Computed values

GaCl2I (#2) | MACE-MPA-0+D3(BJ) (machine-learned potential) | lowest optical phonon frequency at Γ (imaginary shown as negative) 34.36 cm^-1
Ba2SrNBi (#10), arsenic substituting for bismuth (As_Bi), 1 out of 6 | B3LYP | calculated largest Eg near the Fermi energy 0.872 eV | calculated gap between the highest occupied and lowest unoccupied levels 0.872 eV
HfTa2Nb2, (0001)-oriented film, thickness: approx. 10 Å, indexing: ordered cell | PBEsol | electronic density of states near the Fermi level (within about 0.2 eV) 1.429 states/eV per atom
Zn3Al7 (#12) | r2SCAN | spectral extent of optical hyperbolicity 0.00 eV | interband ε2 averaged over 800–2500 nm 31
C16H28Cl2F6P2Pd (#2) | r2SCAN+rVV10 | energy above hull (E_hull) 191 meV per atom | atomisation energy per atom 4.18 eV/atom | crystallographic density Dx 1.77 g cm⁻³
FrRb2TaTe4(001) (#121), film thickness 9.2 Å | HSE06 | calculated band-gap energy 2.13 eV
CaMg9Pd3 (#12) | r2SCAN | bulk modulus K 57 GPa
LaCrAl5 (#123) | r2SCAN | stiffness matrix element C11 146 GPa | stiffness matrix element C12 11.9 GPa | stiffness matrix element C13 47.4 GPa | stiffness matrix element C33 135 GPa | stiffness matrix element C44 60.6 GPa | stiffness matrix element C66 39.1 GPa
Zn4BeS5 (#119) | r2SCAN | thermal pressure coefficient along the a axis at 300 K 1.7 MPa/K | thermal pressure coefficient along the b axis at 300 K 1.7 MPa/K | c-axis thermal pressure coefficient at 300 K 1.8 MPa/K
Co4Ni(10-3) (#11) | r2SCAN | work function Φ 4.77 eV
YRu2GeAs (#107) | r2SCAN | V/N 17.5 Å³/atom
marcasite-type RuTe2 (Pnnm) | r2SCAN | effective mass of electrons along the crystallographic b axis 0.57 m0 | electron effective mass along the a axis 0.84 m0 | electron m* (∥ c) 1.0 m0